DFT results

crystal, space group, case, theory, remark, result
rhombohedral gadolinium aluminium borate, R32, at T = 600 K, r2SCAN, -, "lattice thermal conductivity (κl) along [100] 5.3 W m⁻¹ K⁻¹; b-axis lattice thermal conductivity 5.3 W m⁻¹ K⁻¹; κL,c 5.1 W m⁻¹ K⁻¹"
Sr2MgSbAs, Cmc21, at 300 K, r2SCAN+rVV10, -, lattice thermal conductivity κL 2.8 W m⁻¹ K⁻¹; lattice thermal conductivity without isotope scattering 2.8 W m⁻¹ K⁻¹; κL at 100 nm grain size 1.9 W m⁻¹ K⁻¹; lattice thermal diffusivity αL 2.2 mm²/s; ρc_v 1.27 MJ/(m³ K); heat-capacity-weighted relative anharmonic linewidth (% of phonon frequency) 1.2
rhombohedral TiCr3Mg2S8, R-3m, at T = 600 K, r2SCAN, -, "lattice thermal conductivity (κl) along [100] 6.2 W m⁻¹ K⁻¹; b-axis lattice thermal conductivity 6.2 W m⁻¹ K⁻¹; κL,c 6.0 W m⁻¹ K⁻¹"
BeSnN2, I-42d, at 300 K, r2SCAN, -, lattice thermal conductivity κL 26 W m⁻¹ K⁻¹; lattice thermal conductivity without isotope scattering 29 W m⁻¹ K⁻¹; κL at 100 nm grain size 12 W m⁻¹ K⁻¹; lattice thermal diffusivity αL 11 mm²/s; ρc_v 2.46 MJ/(m³ K); heat-capacity-weighted relative anharmonic linewidth (% of phonon frequency) 0.49
AgPb4O4Cl, P4/n, at 300 K, r2SCAN+rVV10, -, lattice thermal conductivity κL 1.3 W m⁻¹ K⁻¹; lattice thermal conductivity without isotope scattering 1.3 W m⁻¹ K⁻¹; κL at 100 nm grain size 0.99 W m⁻¹ K⁻¹; lattice thermal diffusivity αL 0.74 mm²/s; ρc_v 1.79 MJ/(m³ K); heat-capacity-weighted relative anharmonic linewidth (% of phonon frequency) 6.3
rhombohedral PdMgO3, R3c, at T = 300 K, r2SCAN, -, lattice thermal conductivity κL 37 W m⁻¹ K⁻¹; lattice thermal conductivity without isotope scattering 39 W m⁻¹ K⁻¹; κL at 100 nm grain size 17 W m⁻¹ K⁻¹; lattice thermal diffusivity αL 13 mm²/s; ρc_v 2.90 MJ/(m³ K); heat-capacity-weighted relative anharmonic linewidth (% of phonon frequency) 0.55
chalcopyrite SnBeAs2, I-42d, at T = 300 K, r2SCAN, -, lattice thermal conductivity κL 26 W m⁻¹ K⁻¹; lattice thermal conductivity without isotope scattering 28 W m⁻¹ K⁻¹; κL at 100 nm grain size 8.8 W m⁻¹ K⁻¹; lattice thermal diffusivity αL 16 mm²/s; ρc_v 1.63 MJ/(m³ K); heat-capacity-weighted relative anharmonic linewidth (% of phonon frequency) 0.27
rhombohedral GaCuTeSe, R3m, at T = 300 K, r2SCAN+rVV10, "metallic, and in good metals electrons carry most of the heat; the lattice part leaves out scattering by electrons, so may be too high", lattice thermal conductivity κL 6.6 W m⁻¹ K⁻¹; lattice thermal conductivity without isotope scattering 6.7 W m⁻¹ K⁻¹; κL at 100 nm grain size 3.9 W m⁻¹ K⁻¹; lattice thermal diffusivity αL 4.1 mm²/s; ρc_v 1.61 MJ/(m³ K); heat-capacity-weighted relative anharmonic linewidth (% of phonon frequency) 2.0
ZnMn2O4, I41/amd, at 300 K, r2SCAN+U, -, lattice thermal conductivity κL 19 W m⁻¹ K⁻¹; lattice thermal conductivity without isotope scattering 19 W m⁻¹ K⁻¹; κL at 100 nm grain size 9.5 W m⁻¹ K⁻¹; lattice thermal diffusivity αL 6.4 mm²/s; ρc_v 2.92 MJ/(m³ K); heat-capacity-weighted relative anharmonic linewidth (% of phonon frequency) 1.4
tetragonal Cr12Ga2Zn3S24, I-4m2, at T = 600 K, r2SCAN, -, "lattice thermal conductivity (κl) along [100] 8.1 W m⁻¹ K⁻¹; b-axis lattice thermal conductivity 8.1 W m⁻¹ K⁻¹; κL,c 6.5 W m⁻¹ K⁻¹"
tetragonal V2MgO4, I41/a, at T = 300 K, r2SCAN+U, -, "lattice thermal conductivity (κl) along [100] 35 W m⁻¹ K⁻¹; b-axis lattice thermal conductivity 35 W m⁻¹ K⁻¹; κL,c 36 W m⁻¹ K⁻¹"
tetragonal Ga2TeS4, I4/m, at T = 600 K, r2SCAN+rVV10, -, lattice thermal conductivity κL 3.1 W m⁻¹ K⁻¹; lattice thermal conductivity without isotope scattering 3.1 W m⁻¹ K⁻¹; κL at 100 nm grain size 2.2 W m⁻¹ K⁻¹; lattice thermal diffusivity αL 1.8 mm²/s; ρc_v 1.75 MJ/(m³ K); heat-capacity-weighted relative anharmonic linewidth (% of phonon frequency) 3.9